Computed values

## Al1 Pt1 Ta1 (space group F-43m)
HISS results
volume of the conventional unit cell (12 atoms): 216.9 Å³
volume per atom: 18.07 Å³

## Ag1 Cu3 Mg4 Sb4 (space group I-4c2)
r2SCAN+rVV10 results
cell volume V: 960.5 Å³
number of atoms in the cell: 48

## Zn2 Zr1 (space group P6/mmm)
DFT-r2SCAN results
conventional cell volume (3 atoms): 51.12 Å³

## Nb1 Pt4 Ta3 (space group I4/mmm)
optPBE-vdW results
unit-cell volume: 265.3 Å³
number of formula units Z: 2
volume per atom: 16.58 Å³

## Al1 In1 N2 (space group Pmn2₁)
PET-OMAD-S (machine-learned potential) results
unit cell volume: 102.0 Å³
number of atoms in the cell: 8

## Ag1 Ti1 (space group Pm-3m)
SevenNet-l3i5 (machine-learned potential) results
unit cell volume (2 atoms): 35.03 Å³
volume per atom: 17.51 Å³

## AgNO2 (space group Imm2)
PBEsol+D3 results
unit-cell volume: 99.94 Å³
number of formula units Z: 2

## Re4Se3Te5 (space group Cm)
r2SCAN+rVV10 results
unit-cell volume: 563.0 Å³
number of formula units Z: 2

## Eu2CrMnBi4 (space group Imm2)
DFT-PBE results
conventional cell volume (16 atoms): 449.2 Å³
volume per atom: 28.07 Å³

## In3 Ir1 Ni2 Y3 (space group P-62m)
DFT-r2SCAN results
unit cell volume (Z = 1): 186.2 Å³

## Ni2 O6 Pt1 Te1 (space group R3)
MACE-MPA-0 (machine-learned potential) results
conventional cell volume (hexagonal axes, 30 atoms): 354.7 Å³

## P1 S3 Y4 (space group Pm-3m)
DFT-PBE results
volume of the unit cell: 172.0 Å³
number of atoms in the cell: 8
volume per atom: 21.50 Å³